Compound & Space group & Functional & Result \\
\hline
LiScS2 & R-3m & r²SCAN & unit cell volume (hexagonal axes, Z = 3) 215.0 Å³ \\
Heusler Co$_{2}$TiSn & Fm$\bar{3}$m, #225 & B3LYP & volume of the conventional unit cell (16 atoms) 231.7 Å³; volume per atom 14.48 Å³ \\
Lu2GeTe & R-3m & r2SCAN+rVV10 & unit cell volume (hexagonal axes, Z = 3) 306.2 Å³; volume per atom 25.52 Å³ \\
CdMgSSe & Pmm2 & PBEsol & volume of the conventional unit cell 100.9 Å³; number of atoms in the cell 4 \\
TiSn3O8 & C222 & r2SCAN+D3(BJ)-ATM & unit cell volume 313.0 Å³; number of formula units Z 2 \\
SrPt2Sb2 & C2/m & r²SCAN & volume of the unit cell 240.5 Å³; number of atoms in the cell 10 \\
In2GaPAs2 & P3m1 & PBE & unit cell volume (Z = 1) 161.1 Å³; volume per atom 26.85 Å³ \\
SiGe & R$\bar{3}$m, #166 & WC & unit cell volume (hexagonal axes) 257.2 Å³; number of formula units Z 6 \\
Ca$_{3}$Ru$_{4}$Ge$_{4}$ & I$\bar{4}$3m, #217 & r²SCAN & unit cell volume (Z = 2) 431.9 Å³; volume per atom 19.63 Å³ \\
Cu$_{4}$O(PO$_{4}$)$_{2}$ & P$\bar{1}$, #2 & r²SCAN & unit-cell volume 338.4 Å³; number of atoms in the cell 30 \\
HgS & P3m1, #156 & PBEsol & cell volume V 405.9 Å³; number of formula units Z 8 \\
Zn$_{3}$InSi & Cmcm, #63 & r²SCAN & unit cell volume 2883 Å³; number of formula units Z 32 \\